DFT results

r²SCAN predicts that rhombohedral InAg$_{2}$LiCl$_{6}$ [R3] has a conventional cell volume (hexagonal axes, Z = 3) of 676.7 Å³.

GGA-PBE predicts that tetragonal PbCdO$_{2}$ [P4/mmm] has a volume of the conventional unit cell of 63.72 Å³, a number of atoms in the cell of 4 and a volume per atom of 15.93 Å³.

r2SCAN+rVV10 predicts that C28H8F10S4 [P-1] has a unit cell volume of 569.0 Å³ and a number of atoms in the cell of 50.

GGA-PBEsol predicts that orthorhombic bismuth orthoniobate [Cmc2$_{1}$] has a unit cell volume of 328.6 Å³ and a number of formula units Z of 4.

vdW-DF3-opt1 predicts that MgHf3As4 [Pm-3m] has a unit cell volume of 157.1 Å³ and a number of atoms in the cell of 8.

r²SCAN gives cubic In$_{2}$Na [Fd$\bar{3}$m] a cell volume of 655.7 Å³ and a number of atoms in the cell of 24.

GGA-PBEsol gives elemental silver a unit cell volume of 66.55 Å³ and a number of atoms in the cell of 4.

r²SCAN gives HgMoO4 [C2/c] a cell volume V of 330.7 Å³, a number of formula units Z of 4 and a volume per atom of 13.78 Å³.

HSE gives tetragonal indium(II) sulfide [I4/mmm] a unit cell volume of 177.8 Å³ and a number of formula units Z of 4.

GGA-PBE gives Au2SnS3 [Cc] a conventional cell volume (24 atoms) of 793.0 Å³.

WC gives trigonal InCu$_{3}$ [P$\bar{3}$m1] a volume of the conventional unit cell of 57.18 Å³ and a number of formula units Z of 1.

vdW-DF2 gives graphite (carbon) [P6$_{3}$/mmc] a cell volume V (4 atoms) of 36.99 Å³.